Simulation summary

| crystal | space group | case | method | remark | result |
|---|---|---|---|---|---|
| NbNiSn | F-43m | - | DFT-PBEsol | - | DOS near E_F (about ±0.2 eV) 1.253 states/eV per atom; mean magnitude of the group velocity on the Fermi surface 2.285 10⁵ m/s; Voigt–Reuss–Hill shear modulus 70.25 GPa; Young's modulus (Voigt–Reuss–Hill average) 183.7 GPa; elastic constant C11 263.4 GPa; elastic constant C12 106.4 GPa |
| Al2Cu2Ni | Cm, monoclinic | (010) face, slab thickness = 3.5 Å | DFT-HSE06 | doubtful | DOS near E_F (about ±0.2 eV) 0.269 states/eV per atom |
| CuW2Ta2 | I4/mmm, tetragonal | - | HISS | - | DOS near E_F (about ±0.2 eV) 0.417 states/eV per atom |
| In2AlP3 | C2/m | +0.75% biaxial strain in the (001) plane | DFT-HSE06 | - | DOS near E_F (about ±0.2 eV) 0.259 states/eV per atom |
| GeBiTe3 | P21/m | - | SCAN | - | DOS near E_F (about ±0.2 eV) 0.497 states/eV per atom |
| InRe5 | Cmmm, orthorhombic | - | optB88-vdW | - | DOS near E_F (about ±0.2 eV) 1.030 states/eV per atom |
| Rh6Ti2B | Fm-3m, cubic | - | DFT-r2SCAN | - | DOS near E_F (about ±0.2 eV) 0.562 states/eV per atom |
| IrMg2Ca | Cmcm, orthorhombic | +1% (001) biaxial strain | SCAN+rVV10 | - | DOS near E_F (about ±0.2 eV) 0.394 states/eV per atom |
| Ca5Au4Mg | P4/mmm | +2.4% uniaxial strain along [001] | DFT-PBEsol | - | DOS near E_F (about ±0.2 eV) 0.688 states/eV per atom; total energy per atom referenced to zero strain 1.386 meV atom⁻¹; uniaxial tensile stress (negative in compression) 0.705 GPa |
| TiNiGa | P-62m | +1% biaxial strain in the (10-10) plane | DFT (LDA) | - | DOS near E_F (about ±0.2 eV) 0.653 states/eV per atom |
| TiNbZn4 | F-43m | -4.5% biaxial strain in the (001) plane, other dimensions held | DFT (LDA) | - | DOS near E_F (about ±0.2 eV) 1.033 states/eV per atom |
| ordered Mg0.5Zn0.5Pt3 | Fm-3m, cubic | - | WC | - | DOS near E_F (about ±0.2 eV) 0.892 states/eV per atom |